Simulation summary

Ti₂Be₃Ga (R3̄m) by r²SCAN → total spin moment 0.00 μB/formula unit
Ca₃Ni₄B₄N₃ (I4/mmm) by r²SCAN → total spin moment 0.00 μB/formula unit
TiFe2Ga (P4/mmm) by BEEF-vdW (remark: another spin order may be lower) → total spin moment 0.79 μB/formula unit
NaLa(CO3)2 (Pmc21) by HSE → total spin moment 0.00 μB/formula unit
CoSc₂IO₈ (Cmmm) by r²SCAN → total spin moment 0.00 μB/formula unit
MgInGaTe₄ (I4̄) by r²SCAN → total spin moment 0.00 μB/formula unit
Li5Fe4Co2As6 (P2) by r²SCAN → total spin moment 0.00 μB/formula unit
Rb2GeS3 (C2/m) by r2SCAN+rVV10 → total spin moment 0.00 μB/formula unit